formula, space group, theory, median-to-maximum ratio of the plasma frequencies along the three principal axes, "total solar absorptance of a smooth, flat surface [%]", daylight transmittance at a film thickness of 10 nm [%], Q_LSP (−ε′/ε″) at 633 nm, 633 nm reflectivity [%], variation of reflectance R with polarisation at 633 nm [points]
Li3CaPt2SnBi, P-4m2, r2SCAN, 1, 49, 53, 0.00, 28, 8